| compound | space group | case | method | remark | result |
|---|---|---|---|---|---|
| sulfur(VI) oxide (SO<sub>3</sub>) | P2<sub>1</sub>/c | +3% [001]/[010] shear strain | r2SCAN+D3(BJ) | - | average nearest-neighbor distance 1.463 Å; shortest O–neighbor distance in the first coordination shell 1.407 Å; longest O bond length in the first coordination shell 1.631 Å |
| Sb<sub>6</sub>TeSe<sub>3</sub> | Pm | biaxially strained by +3.6% in the (100) plane, cell otherwise fixed | r2SCAN | - | average nearest-neighbor distance 2.889 Å; shortest Se–neighbor distance in the first coordination shell 2.754 Å; longest Se bond length in the first coordination shell 4.018 Å |
| Zr5In2Ge | I4/mmm | on the lattice of Zr5In2Sn | r2SCAN | - | average nearest-neighbor distance 3.101 Å; average distance from the Ge site to its 12 nearest neighbors 3.107 Å |
| Mn<sub>2</sub>V<sub>2</sub>Se<sub>3</sub>S<sub>3</sub> | Pm | cell parameters taken from Co<sub>2</sub>V<sub>2</sub>Se<sub>3</sub>S<sub>3</sub> | r2SCAN | - | average nearest-neighbor distance 2.353 Å |
| WReSe<sub>4</sub> | Pmmn | free-standing 2D crystal, 2-layer slab | r2SCAN+D3(BJ) | - | average nearest-neighbor distance 2.504 Å; height difference Δz between the highest and lowest atoms 10.06 Å; mean interlayer distance 6.548 Å |
| MgCu2Zn | Cmmm | on the lattice of MgPd2Zn | r2SCAN | - | average nearest-neighbor distance 2.678 Å; average distance from the Cu site to its 12 nearest neighbors 2.775 Å |
| TaMo<sub>2</sub>W<sub>3</sub> | P4/mmm | cell parameters taken from TaNb<sub>2</sub>W<sub>3</sub> | r2SCAN | - | average nearest-neighbor distance 2.783 Å; average distance from the Mo site to its 8 nearest neighbors 2.778 Å |
| Cu<sub>3</sub>Ni | P6<sub>3</sub>/mmc | cell parameters taken from Cu<sub>3</sub>Al | r2SCAN | - | average nearest-neighbor distance 2.561 Å; average distance from the Ni site to its 12 nearest neighbors 2.571 Å |
| V3Se2 | I4/mmm | on the lattice of Nb3Se2 | rVV10 | - | average nearest-neighbor distance 2.621 Å; mean radius of the first coordination shell around the vanadium site 2.908 Å |
| RuCoCuAl | P4mm | +2.25% [001]/[110] shear strain | PBEsol | - | average nearest-neighbor distance 2.449 Å; shortest Al–neighbor distance in the first coordination shell 2.440 Å; longest Al bond length in the first coordination shell 3.004 Å |
| RuPt | P4/mmm | +4.5% [100]/[001] shear strain | r2SCAN | - | average nearest-neighbor distance 2.691 Å; shortest Pt–neighbor distance in the first coordination shell 2.691 Å; longest Pt bond length in the first coordination shell 2.778 Å |
| CaCo2O6 | P-31m | +2.25% uniaxial strain along [11-20], other dimensions held | r2SCAN | doubtful: the cells may differ in a second way, such as a distortion that only some of them made, so their differences needn't come from the stated change | average nearest-neighbor distance 1.874 Å; shortest Co–neighbor distance in the first coordination shell 1.808 Å; longest Co bond length in the first coordination shell 1.851 Å |
| MgCd2Sn2S5 | R-3m | on the lattice of MgCd2Sn2Se5 | r2SCAN | - | average nearest-neighbor distance 2.872 Å; average distance from the S site to its 6 nearest neighbors 2.895 Å |
| Li<sub>4</sub>Ag<sub>3</sub> | I4/mmm | cell parameters taken from Mg<sub>4</sub>Ag<sub>3</sub> | r2SCAN | - | average nearest-neighbor distance 2.808 Å; mean radius of the first coordination shell around the lithium site 3.036 Å |
| Pd<sub>3</sub>NiAu<sub>2</sub> | P4/mmm | cell parameters taken from Pd<sub>3</sub>NiCu<sub>2</sub> | PBEsol | - | average nearest-neighbor distance 2.532 Å; average distance from the Au site to its 8 nearest neighbors 2.618 Å |
| Ga<sub>4</sub>Al<sub>2</sub>As<sub>3</sub>Sb<sub>3</sub> | P3m1 | biaxially strained by +3% in the (0001) plane, cell otherwise fixed | r2SCAN | - | average nearest-neighbor distance 2.559 Å; shortest Ga–neighbor distance in the first coordination shell 2.471 Å; longest Ga bond length in the first coordination shell 2.681 Å |
| Ba<sub>2</sub>NiCu | R3m | cell parameters taken from Ba<sub>2</sub>PtCu | r2SCAN | - | average nearest-neighbor distance 2.932 Å; average distance from the Ni site to its 3 nearest neighbors 2.599 Å |
| ScCuOS | P4/nmm | (101) surface, 16.5 Å film | PBEsol | - | average nearest-neighbor distance 2.122 Å; slab thickness between the outermost nuclei 17.37 Å; shortest interatomic distance 1.977 Å |
| In<sub>2</sub>B<sub>3</sub>N<sub>4</sub>As | Imm2 | biaxially strained by +4.5% in the (001) plane, cell otherwise fixed | r2SCAN+D3(BJ) | - | average nearest-neighbor distance 1.786 Å; shortest In–neighbor distance in the first coordination shell 2.083 Å; longest In bond length in the first coordination shell 2.228 Å |
| ScRhAs(001) | Pnma | 7.5 Å thick film | r2SCAN | - | average nearest-neighbor distance 2.553 Å; slab thickness between the outermost nuclei 6.197 Å; shortest interatomic distance 2.403 Å |
| TaAlCo<sub>4</sub> | F-43m | cell parameters taken from TaNiCo<sub>4</sub> | r2SCAN | - | average nearest-neighbor distance 2.447 Å; average distance from the Al site to its 16 nearest neighbors 2.759 Å |
| Y5NiSe4 | I4/m | (100) surface, 8.9 Å film | r2SCAN | - | average nearest-neighbor distance 2.717 Å; slab thickness between the outermost nuclei 8.448 Å; shortest interatomic distance 2.595 Å |
| SnSi<sub>4</sub>C<sub>3</sub>Ge<sub>2</sub> | Imm2 | biaxially strained by +1% in the (100) plane, cell otherwise fixed | r2SCAN+rVV10 | - | average nearest-neighbor distance 2.032 Å; shortest Si–neighbor distance in the first coordination shell 1.807 Å; longest Si bond length in the first coordination shell 1.918 Å |
| zircon-type hafnium(IV) silicate | - | biaxially strained by +3% in the (001) plane, cell otherwise fixed | r2SCAN | - | average nearest-neighbor distance 1.734 Å; shortest Hf–neighbor distance in the first coordination shell 2.198 Å; longest Hf bond length in the first coordination shell 2.263 Å |